According to DFT (PBE), HfAs (P6$_{3}$/mmc) has a cell volume of 81.60 Å³ and a number of atoms in the cell of 4.
According to DFT (r2SCAN), B2 MnZn (Pm-3m) has a unit-cell volume (Z = 1) of 28.18 Å³.
According to PET-OMAD-S (machine-learned potential), Y2ScAu (Imm2) has a unit cell volume (8 atoms) of 197.2 Å³ and a volume per atom of 24.64 Å³.
At the DFT (r2SCAN) level, zinc monoxide (P6$_{2}$22) shows a volume of the unit cell of 63.66 Å³, a number of atoms in the cell of 6 and a volume per atom of 10.61 Å³.
At the DFT (PBE) level, rock-salt dysprosium monoarsenide shows a volume of the conventional unit cell of 196.8 Å³ and a number of atoms in the cell of 8.
At the r2SCANh level, Ba$_{3}$V$_{4}$O$_{12}$ (Cmm2) shows a volume of the unit cell of 502.7 Å³ and a number of formula units Z of 2.
At the r2SCAN+rVV10 level, Sn$_{5}$Se$_{2}$I$_{6}$ (C2/m) shows a cell volume (Z = 2) of 919.0 Å³.
At the DFT (PBEsol) level, YInAlGaO6 (R3) shows a unit-cell volume (hexagonal axes, Z = 3) of 320.2 Å³.
At the DFT (PBE) level, CaSnTi$_{2}$O$_{6}$ (Pmm2) shows a unit cell volume (10 atoms) of 137.4 Å³ and a volume per atom of 13.74 Å³.
According to DFT (r2SCAN), Sc6In2O (Fm-3m) has a volume of the unit cell of 724.3 Å³, a number of formula units Z of 4 and a volume per atom of 20.12 Å³.
At the r2SCAN+rVV10 level, C$_{30}$H$_{22}$Fe$_{2}$N$_{4}$O$_{4}$ (P-1) shows a volume of the conventional unit cell (62 atoms) of 597.1 Å³.
At the DFT (r2SCAN) level, Mg$_{5}$Pd$_{4}$In$_{4}$ (I4/m) shows a unit cell volume of 502.3 Å³, a number of atoms in the cell of 26 and a volume per atom of 19.32 Å³.
According to SevenNet-l3i5 (machine-learned potential), ordered In$_{0.5}$Ga$_{0.5}$P (Cmmm) has a volume of the unit cell (16 atoms) of 400.7 Å³ and a volume per atom of 25.04 Å³.
According to DFT (r2SCAN), ordered Ge$_{0.75}$Si$_{0.25}$ (P-4m2) has a volume of the conventional unit cell (4 atoms) of 88.22 Å³ and a volume per atom of 22.06 Å³.
According to r2SCAN+U+rVV10, vanadous chloride (Pbcm) has a unit cell volume of 259.1 Å³, a number of formula units Z of 4 and a volume per atom of 21.59 Å³.
At the DFT (r2SCAN) level, Co$_{2}$RhNiAgAl$_{5}$ (Amm2) shows a unit cell volume of 253.7 Å³, a number of atoms in the cell of 20 and a volume per atom of 12.68 Å³.